Simulation summary

Hf$_{6}$Ge$_{11}$ in P1, (010) surface plane
functional: r²SCAN
γ$_{surf}$: 1.5 J m⁻²

K$_{2}$LiInMo$_{3}$O$_{12}$ in P2$_{1}$
functional: r²SCAN
46 component of the elastic stiffness tensor in Voigt notation: 6.8 GPa

La$_{3}$Au$_{2}$Zn in P4/mmm
functional: r²SCAN
imaginary part of the interband dielectric function at 0.5 eV: 70
imaginary part of the interband dielectric function at 0.75 eV: 48
imaginary part of the interband dielectric function at 1 eV: 30
imaginary part of the interband dielectric function at 1.25 eV: 25
imaginary part of the interband dielectric function at 1.5 eV: 20
imaginary part of the interband dielectric function at 2 eV: 18

AgAlSTe in I2$_{1}$2$_{1}$2$_{1}$
functional: DD-RSH-CAM
calculated band gap E$_{g}$: 2.3 eV

a-SiO$_{2}$ with a Ti$_{3}$Cu metal gate
functional: r²SCAN
remark: a learned potential made the glass
Φ$_{m}$,eff: 3.87 eV
Φ$_{m}$ of the separated electrode: 3.58 eV
work of separation W$_{sep}$ without relaxation: 2.45 J m⁻²

Sr$_{6}$Ni$_{5}$O$_{15}$ in R32
functional: r²SCAN+U
Weiss temperature: -2.8 K

cubic Laves phase LaNi$_{2}$, dilute solid solution of iron
functional: r²SCAN
remark: it replaces Ni; with a chemical potential of -0.3 eV for the replaced atom
dissolution energy from the elemental solute: 0.59 eV

wurtzite-derived Zn$_{3}$WN$_{4}$
functional: r²SCAN
single-axis rms displacement u$_{rms}$ (Zn, 0 K): 0.042 Å
single-axis rms displacement u$_{rms}$ (W, 0 K): 0.026 Å
single-axis rms displacement u$_{rms}$ (N, 0 K): 0.052 Å

CoZn$_{13}$ in C2/m, (001) surface plane, outermost layer Zn, subsurface Zn and 2 Zn
functional: r²SCAN
workfunction: 4.2 eV

Sc2H2ClBr3 in P3m1
functional: r²SCAN+D3(BJ)
hole effective mass (harmonic mean over directions): 2.172 m_0

Ni$_{6}$SnGe in P4/mmm
functional: r²SCAN
remark: metallic, and in good metals electrons carry most of the heat
B/G: 2.23
longitudinal acoustic velocity: 5.76 km s⁻¹
sound velocity v$_{T}$ (shear mode): 3.05 km s⁻¹
v$_{m}$: 3.41 km s⁻¹
characteristic Debye temperature Θ: 446 K
glass limit of κ$_{lat}$: 1.3 W/m·K

Ag2CdSnSe2S2 in Fmm2, In on Cd's site, in the growth that favours it most
functional: r²SCAN+rVV10 with HSE06 band edges
formation energy (E$_{F}$ = E$_{g}$/2): 0.35 eV

Th$_{4}$ZnGa$_{3}$ in Imm2
functional: r²SCAN
remark: the magnetic order is undecided
max. atomic moment: 0.20 Bohr magnetons
spontaneous magnetization: 0.08 T

TaZrCN in R$\bar{3}$m
functional: SevenNet-0 (machine-learned potential)
formation energy per atom: -1.1 eV atom⁻¹

KAgScCl$_{5}$ in C2/c
functional: HSE06
calculated E$_{g}$^dir: 4.22 eV
calculated band gap in the presence of spin-orbit coupling: 4.19 eV

Zr$_{2}$TeSe in P4mm
functional: r²SCAN
unscreened Drude plasma energy: 2.01 eV
lowest of the three principal unscreened plasma energies: 0.73 eV
lowest plasmon energy ħω_pl: 18.59 eV
opaque-surface solar absorptance α$_{sol}$: 52 %
daylight transmittance of a 10 nm film: 29 %
spectral extent of optical hyperbolicity: 0.00 eV